HSE06 gives Ga<sub>2</sub>Au<sub>2</sub>Ni<sub>3</sub> (R-3m) a lowest zone-centre optic mode frequency (negative when imaginary) of 60.31 cm^-1.
r2SCAN+rVV10 gives ZrSc<sub>5</sub>Sb<sub>6</sub> (C2/m) an intensity reflection coefficient at 450 nm of 45 %, an intensity reflection coefficient at 550 nm of 44 %, an intensity reflection coefficient at 633 nm of 45 % and an intensity reflection coefficient at 650 nm of 45 %.
r2SCAN+rVV10 predicts that H2S (Pbcm) has an energy above hull (E<sub>hull</sub>) of 0.0 meV/atom, a cohesive energy E<sub>c</sub> of 2.76 eV atom⁻¹ and a mass density of 1.34 g/cm3. In experiments on H2S (phase not stated), the density is 1.12 g/cm³ (187.6 K, solid at melting point).
r2SCAN+U predicts that MnBiCa<sub>2</sub>O<sub>6</sub> (P2<sub>1</sub>/m) has a hole effective mass along c of 1.4 m₀, a hole effective mass along the b axis of 3.0 m₀ and a m<sub>h</sub>* (⊥ bc plane) of 22 m₀.